Computed values

Mg2PdF6 (space group P-31m)
functional: r2SCAN+rVV10
magnetic moment per formula unit: 0.00 μB

TaFeCo<sub>4</sub> intermetallic (space group F-43m)
functional: LDA
remark: another spin order may be lower
magnetic moment: 5.78 μB per formula unit

Ir2PdGe (space group Cm)
functional: r2SCAN
total magnetic moment per formula unit: 0.00 μB

TaWRh<sub>3</sub>Co<sub>3</sub> intermetallic (space group P-4m2)
functional: r2SCAN
remark: another spin order may be lower
total magnetic moment per formula unit: 2.69 μB

Si<sub>4</sub>Se (space group Cmcm)
functional: r2SCAN+rVV10
magnetic moment: 0.00 μB/formula unit

LuTi2N2 (space group Immm)
functional: PBEsol
total spin moment: 0.00 μB/formula unit

Mg<sub>3</sub>HgB<sub>6</sub>O<sub>13</sub> (space group Cmm2)
functional: r2SCAN
magnetic moment: 0.00 μB/formula unit

ZrFe<sub>6</sub>Ge<sub>6</sub> (zirconium iron germanide) (space group P6/mmm)
functional: TPSS
remark: other calculations of this phase find no net moment
total spin moment per formula unit: 12.00 μB

U<sub>2</sub>C<sub>2</sub>Se (space group P-3m1)
functional: r2SCAN+rVV10
total magnetic moment: 0.00 μB per formula unit

GaCrTeO<sub>6</sub> (space group P4<sub>2</sub>nm)
functional: r2SCAN+U
net moment: 0.00 μB/formula unit

FeNiZnPb (space group P4mm)
functional: LDA
remark: another spin order may be lower
total magnetic moment: 2.72 μB/formula unit

BaSn<sub>4</sub>Ta<sub>4</sub>O<sub>15</sub> (barium tin tantalum oxide) (space group Cm)
functional: r2SCAN
magnetic moment: 0.00 μB/formula unit